Simulation summary

According to r2SCAN+rVV10, CaY2Te3 in Immm has a Fermi-level DOS projected onto Ca 3d orbitals (per eV per Ca atom) of 0.26, a Fermi-level DOS projected onto Y 4d orbitals (per eV per Y atom) of 0.96, a Fermi-level DOS projected onto Te 5s orbitals (per eV per Te atom) of 0.005 and a Fermi-level DOS projected onto Te 5p orbitals (per eV per Te atom) of 0.069. According to r2SCAN meta-GGA, a (010)-oriented surface of LiCaCuSiS4 in Pc has a valence band maximum below the vacuum level of 5.27 eV. According to r2SCAN meta-GGA, Y3Ag3Ga8 in Immm (remark: metallic, and in good metals electrons carry most of the heat) has a ratio of bulk modulus to shear modulus of 1.76, a P-wave velocity VP of 4.63 km s⁻¹, a transverse elastic wave velocity vt of 2.63 km s⁻¹, a mean sound speed of 2.93 km s⁻¹, a Debye temperature θD of 328 K and a minimum lattice thermal conductivity κ_min of 0.78 W/(m K). According to r2SCAN meta-GGA, CaPd14Bi in P4/mmm has a product of resistivity and electron mean free path along the least favourable axis of 15.6 ×10⁻¹⁶ Ω m². According to r2SCAN+rVV10, Mg4Te3S in Pmn2_1 (calculated at 300 K) has a heat-carrier mean free path (median) of 130 nm, a median heat-carrier speed of 1.8 km s⁻¹ and a median phonon lifetime (heat-carrying modes) of 63 ps. At the r2SCAN meta-GGA level, Mn3Cr3S8 in R-3m shows a 3d orbital population per Mn atom (occupied states) of 5.3, an occupied Mn 3d band centre relative to EF of -3.47 eV, a 3d orbital population per Cr atom (occupied states) of 4.7, an occupied Cr 3d band centre relative to EF of -2.85 eV, a 3p orbital population per S atom (occupied states) of 4.8 and an occupied S 3p band centre relative to EF of -3.75 eV. At the r2SCAN meta-GGA level, a (110) film of PdCu4Zn5 (ca. 8 Å thick, outermost zinc exchanged for magnesium) shows a work function of 3.99 eV. At the HISS+SOC level, TaRuIrAl in Pmmm shows a DOS near EF (about ±0.2 eV) of 0.327 states/eV per atom and an average band velocity magnitude at EF of 6.192 10⁵ m/s. According to HSE06 hybrid DFT, a Sn_Zr center in amorphous Zr–O (33.3 at.% Zr and 66.7 at.% O) (remark: this method failed its lab check; a learned potential made the glass) has a standard deviation of the thermodynamic transition level ε(0/-1) with respect to the VBM, over sites of 0.28 eV, a standard deviation of the thermodynamic transition level ε(-1/-2) with respect to the VBM, over sites of 0.13 eV and a standard deviation of the thermodynamic transition level ε(0/-2) with respect to the VBM, over sites of 0.18 eV. According to r2SCAN meta-GGA, MgPd6Zn5 in Cmmm has a main component Vzz of the EFG tensor at Mg of -0.55 ×10²¹ V/m², an asymmetry parameter of the electric field gradient at Mg of 0.07, an abs(CQ) for Mg of 2.64 MHz and a highest-frequency Mg NQR line of 0.792 MHz. At the r2SCAN+rVV10 level, Bi2Fe4O9 in Pbam shows a calculated lowest direct bandgap of 1.61 eV. Experimentally, Bi2Fe4O9 (Pbam) has a smallest direct gap of 2.8 eV (film, optical). At the r2SCAN+rVV10 level, SmOI in P4/nmm shows a mass per unit volume of 6.60 g/cm3 and a formation energy with respect to competing phases of -204 meV/atom.